CoPd (P4/mmm)
functional: r2SCAN + SOC
spin contribution to the magnetization: 1.07 T
experiment: CoPd (phase not stated): saturation moment per atom 1.16 μB

orthorhombic Mn4Fe2InGa (Pmmm, orthorhombic)
functional: r2SCAN-L
remark: doubtful: it includes the strain energy of another functional's geometry
ΔEf: 0.08 eV per atom

monoclinic HgV2Te4 (C2/m, monoclinic)
functional: r2SCAN+rVV10
electron occupation of the 5p subshell per tellurium atom: 4.5
centre of gravity of the occupied Te 5p states with respect to the Fermi energy: -2.72 eV

orthorhombic Hf3AsN (Cmcm, orthorhombic)
functional: DFT-r2SCAN
imaginary part of the interband dielectric function at 3 eV: 12
imaginary part of the interband dielectric function at 5 eV: 9.1

orthorhombic Ag2O3 (Fdd2, orthorhombic), N at the O position (N_O), 16b (0.02, 0.33, 0.12), μi set by the competing phases the host would decompose into
functional: r2SCAN with HSE06 band edges
defect formation energy ΔHD,q (q = +1, EF = EV): 3.58 eV
defect formation energy ΔHD,q (q = 0, EF = EV): 4.32 eV
defect formation energy ΔHD,q (q = -1, EF = EV): 6.03 eV

tetragonal CuHg2GaSe4 (I-42m, tetragonal)
functional: r2SCAN+rVV10
rms thermal displacement of Se atoms parallel to c at 298 K: 0.117 angstrom
u_rms of Se perpendicular to c at 298 K: 0.122 angstrom

orthorhombic La2Y6Mg (Pnnm, orthorhombic)
functional: DFT-r2SCAN
lanthanum 5d density of states at the Fermi energy per eV per lanthanum atom: 0.92
lanthanum 4f density of states at the Fermi energy per eV per lanthanum atom: 0.12
yttrium 4d density of states at the Fermi energy per eV per yttrium atom: 0.97

orthorhombic NaCl·H2O (Pmma, orthorhombic)
functional: r2SCAN+rVV10
volume: 13.7 Å³ per atom

hexagonal BaAgAs (P6_3/mmc, hexagonal), electrons in the conduction band
functional: HSE06 + SOC
maximum PF/τ at 300 K: 20 ×10¹⁰ W/(m K² s)
maximum PF/τ at 600 K: 58 ×10¹⁰ W/(m K² s)
maximum PF/τ at 900 K: 97 ×10¹⁰ W/(m K² s)

orthorhombic MnCr2MoO8 (Cmmm, orthorhombic)
functional: r2SCAN+U
imaginary part of the interband dielectric function at 0.5 eV: 5.0
imaginary part of the interband dielectric function at 0.75 eV: 2.0
imaginary part of the interband dielectric function at 1 eV: 2.0
imaginary part of the interband dielectric function at 1.25 eV: 3.0
imaginary part of the interband dielectric function at 1.5 eV: 3.4
imaginary part of the interband dielectric function at 2 eV: 5.7

monoclinic InGa2AlO6 (P2_1/m, monoclinic)
functional: DFT-r2SCAN
ΔEf: -2.30 eV per atom

tetragonal CrTaO4 (I4_1md, tetragonal)
functional: r2SCAN+U
in-plane (ab) hole effective mass: 5.9 m₀
hole eff. mass (c direction): 8.0 m₀

orthorhombic La2TiN3H (Immm, orthorhombic)
functional: DFT-HSE06
computed bandgap: 0.88 eV

orthorhombic Ca6Ir2Au (Immm, orthorhombic), recoil-free γ-ray resonance absorption by iridium-193
functional: DFT-r2SCAN
⟨δ⟩ relative to Ir metal: 2.02 mm/s

C (Fd-3m), interstitial Mn, in the growth that favours it most
functional: r2SCAN with HSE06 band edges
defect formation energy ΔHD,q (q = +2, EF = EV): 13.80 eV
defect formation energy ΔHD,q (q = +1, EF = EV): 13.29 eV
defect formation energy ΔHD,q (q = 0, EF = EV): 15.21 eV
defect formation energy ΔHD,q (q = -1, EF = EV): 18.71 eV
defect formation energy ΔHD,q (q = -2, EF = EV): 23.85 eV

magnesiochromite (MgCr2O4)
functional: LAK
ΔEf: -2.72 eV per atom
experiment: formation enthalpy -1782.7 kJ/mol (298 K)

orthorhombic SrGa2S4 (Cccm, orthorhombic)
functional: DFT-r2SCAN
elastic stiffness constant C11: 120 GPa
elastic stiffness constant C12: 19.6 GPa
elastic stiffness constant C13: 19.3 GPa
elastic stiffness constant C22: 61.5 GPa
elastic stiffness constant C23: 20.6 GPa
elastic stiffness constant C33: 64.3 GPa

tetragonal Ba2RuAuN (P4/mmm, tetragonal)
functional: r2SCAN+rVV10
volume: 24.6 Å³ per atom

rhombohedral Ba8BiSb3I4 (R-3m, rhombohedral)
functional: r2SCAN+rVV10
mean Bader charge on barium atoms: 1.34 e
mean Bader charge on bismuth atoms: -1.80 e
mean Bader charge on antimony atoms: -1.86 e
mean Bader charge on iodine atoms: -0.85 e

cubic SrIn2O4 (Fd-3m, cubic)
functional: DFT-r2SCAN
band center of the strongest IR absorption: 338 cm-1
integrated molar absorption coefficient of the strongest IR band: 3142 km/mol
infrared intensity sum: 4077 km/mol
maximum polar-mode LO frequency ωLO: 561 cm-1

EuAgSb (P63/mmc)
functional: r2SCAN+rVV10
europium 5d density of states at the Fermi energy per eV per europium atom: 0.12
europium 4f density of states at the Fermi energy per eV per europium atom: 0.26
silver 4d density of states at the Fermi energy per eV per silver atom: 0.012
antimony 5s density of states at the Fermi energy per eV per antimony atom: 0.005
antimony 5p density of states at the Fermi energy per eV per antimony atom: 0.053

LaHPo (P-6m2), Zr on La's site, in the growth that favours it most
functional: r2SCAN with HSE06 band edges
formation energy with the Fermi level at midgap: 0.91 eV

orthorhombic CN2OSe2 (P2_12_12_1, orthorhombic)
functional: r2SCAN+D3(BJ)
average electron effective mass: 1.25 m₀

cubic Ba2CrNbO6 (Fm-3m, cubic), Co at the Cr position (Co_Cr), 1-in-4 replacement
functional: DFT-HSE06
remark: not the ground state
computed energy separation between the highest filled and lowest empty states: 1.431 eV
net spin magnetic moment per cell: 13 μ_B
largest local spin magnetic moment μ_spin: 3.175 μ_B